{"formula": "BaZr(BO3)2", "sg": "R-3c, #167", "xc": "r2SCAN", "Δa/a (%) per 1% ΔV/V": 0.10, "percent c-axis strain at 1% volumetric strain": 0.80}
{"formula": "ScPd5Sn", "sg": "P4/mmm, #123", "xc": "r2SCAN", "Pd–Sn nearest-neighbor distance [Å]": 2.66, "distance between nearest palladium atoms [Å]": 2.81, "Sc–Pd nearest-neighbor distance [Å]": 2.81}
{"formula": "ordered Mg0.5Cd0.25Zn0.25Se", "sg": "I-42m, #121", "xc": "r2SCAN+rVV10 and r2SCAN", "electron Fröhlich coupling constant": 0.569, "binding energy of the electron polaron [meV]": 19, "electron polaron mass [mₑ]": 0.19, "Fröhlich coupling constant α for holes": 1.36, "binding energy of the hole polaron [meV]": 45, "averaged LO-phonon energy ELO [meV]": 33}
{"formula": "Sr2Rh4Ge3Sb", "sg": "P-4m2, #115", "xc": "r2SCAN", "Rh–Ge nearest-neighbor distance [Å]": 2.51, "Rh–Sb nearest-neighbor distance [Å]": 2.58, "Sr–Rh nearest-neighbor distance [Å]": 3.32}
{"formula": "SrGd2Co2O7", "sg": "P21, #4", "xc": "r2SCAN+U shifted to the HSE06 gap", "n∞": 2.50, "high-frequency relative permittivity": 6.27, "n(589 nm)": 3.55, "optical birefringence (λ → ∞)": 0.220, "589 nm birefringence": 1.343, "photon energy at which the direct absorption coefficient reaches 1 μm⁻¹ [eV]": 1.94}
{"formula": "Cu5Si2", "sg": "Ibam, #72", "xc": "r2SCAN", "magnetization M [μ_B/atom]": 0.0}
{"formula": "Rb2Mn3Br8", "sg": "R-3m, #166", "xc": "HSE06", "magnitude of the largest Mn magnetic moment within atomic spheres [Bohr magnetons]": 4.57}
{"formula": "Zn2Ti3O8", "sg": "P4332, #212", "case": "Ti_{i} defect", "xc": "r2SCAN with HSE06 band edges", "remark": "further charges may be stable", "ε(4+/3+) − Ev [eV]": 3.05, "Ec − ε(4+/3+) [eV]": 1.37, "ε(3+/2+) − Ev [eV]": 3.34, "Ec − ε(3+/2+) [eV]": 1.08, "ε(2+/+) − Ev [eV]": 4.20}
{"formula": "La5Si3C", "sg": "P63/mcm, #193", "xc": "r2SCAN", "electron occupation of the 5d subshell per lanthanum atom": 2.0, "electron occupation of the 4f subshell per lanthanum atom": 0.2, "occupied La 4f band center relative to the Fermi level [eV]": -0.94, "electron occupation of the 3p subshell per silicon atom": 3.0, "occupied Si 3p band center relative to the Fermi level [eV]": -1.23, "electron occupation of the 2p subshell per carbon atom": 3.2}
{"formula": "Ge2Bi2Te5", "sg": "Cm", "case": "+1.6% biaxial strain in the (100) plane, other dimensions held", "xc": "PBEsol", "remark": "doubtful: the gap is so narrow that the bands may be crossed or inverted", "computed Eg [eV]": 0.1}
{"formula": "SrFe2As2", "sg": "I4/mmm, #139", "xc": "MS2", "remark": "the same as without the splitting, since it is a metal in MS2", "highest phonon frequency as q → 0 including the nonanalytic term [cm-1]": 268}
{"formula": "GaCrGeO6", "sg": "P42nm", "xc": "r2SCAN+U", "vib. free energy (50 K) [meV per atom]": 77, "vib. free energy (100 K) [meV per atom]": 76, "vib. free energy (200 K) [meV per atom]": 70, "vib. free energy (298 K) [meV per atom]": 58, "vib. free energy (600 K) [meV per atom]": -14, "vib. free energy (1000 K) [meV per atom]": -163}
{"formula": "NH4NaLi2(SO4)2", "sg": "C2, #5", "xc": "r2SCAN", "average QTAIM atomic volume of Na [Å3]": 9.0, "average QTAIM atomic volume of Li [Å3]": 3.0, "average QTAIM atomic volume of N [Å3]": 16.0, "average QTAIM atomic volume of H [Å3]": 2.7, "average QTAIM atomic volume of S [Å3]": 3.5, "average QTAIM atomic volume of O [Å3]": 17.2}
{"formula": "Sc2CrRh9", "sg": "P4/mmm, #123", "xc": "r2SCAN", "electron occupation of the 3d subshell per scandium atom": 1.8, "occupied Sc 3d band center relative to the Fermi level [eV]": -2.53, "electron occupation of the 3d subshell per chromium atom": 4.9, "occupied Cr 3d band center relative to the Fermi level [eV]": -2.38, "electron occupation of the 4d subshell per rhodium atom": 8.3, "occupied Rh 4d band center relative to the Fermi level [eV]": -2.68}
{"formula": "Ba2CaIn3Sn4", "sg": "P-4m2, #115", "xc": "r2SCAN", "spectral extent of optical hyperbolicity [eV]": 0.00, "⟨ε2^inter⟩ (800–2500 nm)": 26}
{"formula": "TiVSe4", "sg": "P2/m", "xc": "r2SCAN+rVV10", "sliding energy barrier [meV/Å^2]": 2.94, "barrier height for layer gliding (at the higher-barrier gap where there are two) [meV/Å^2]": 2.94}
{"formula": "Ta4Ni3S16", "sg": "C2/m", "case": "neutral Ta vacancy, site 4i at 0.28 0 0.41, Ta-rich", "xc": "r2SCAN+rVV10", "remark": "Another defect let the crystal relax to a form that is 6 meV per atom lower, so the crystal may be unstable, though in a metal so small a gain may come from the sampling of k-points", "energy of formation [eV]": 5.0}
{"formula": "La3NiAlS7", "sg": "P63, #173", "case": "neutral V_{Al} defect, Al-rich growth conditions", "xc": "r2SCAN", "formation energy of the unrelaxed defect [eV]": 7.17, "Δμ_tot [Bohr magnetons]": 1}
{"formula": "La3Fe2Ge2", "sg": "Immm, #71", "xc": "PET-OMat-S (machine-learned potential)", "VRH shear modulus G [GPa]": 22.89, "VRH Young's modulus [GPa]": 61.20, "Hill-averaged Poisson ratio": 0.337, "isotropic aggregate VP [km/s]": 3.716, "polycrystalline shear wave velocity [km/s]": 1.844, "elastic-constant Debye temperature TD [K]": 214.4}
{"formula": "Li7BiSe2", "sg": "Immm, #71", "xc": "r2SCAN", "density [g cm⁻³]": 3.70, "energy relative to competing phases [meV per atom]": 89, "cohesion energy [eV/atom]": 2.86}
{"formula": "WFe3", "sg": "P4/mmm, #123", "xc": "r2SCAN", "average QTAIM atomic volume of W [Å3]": 15.4, "average QTAIM atomic volume of Fe [Å3]": 11.6}
{"formula": "MnBr2", "sg": "P-3m1, #164", "xc": "B3LYP", "remark": "it relaxed far from the starting structure", "lattice parameter a [Å]": 3.964, "c-axis length [Å]": 10.912, "experiment": "a = 3.868 Å (CdI2 type)"}
{"formula": "Al2P", "sg": "P-3m1, #164", "xc": "r2SCAN", "lowest optical-branch frequency at the BZ center (negative for an imaginary mode) [cm-1]": 113.5}
{"formula": "Na2Be2Si3O9", "sg": "Pnma, #62", "xc": "r2SCAN", "single-crystal elastic constant C11 [GPa]": 149, "single-crystal elastic constant C12 [GPa]": 39.2, "single-crystal elastic constant C13 [GPa]": 25.2, "single-crystal elastic constant C22 [GPa]": 183, "single-crystal elastic constant C23 [GPa]": 51.3, "single-crystal elastic constant C33 [GPa]": 120}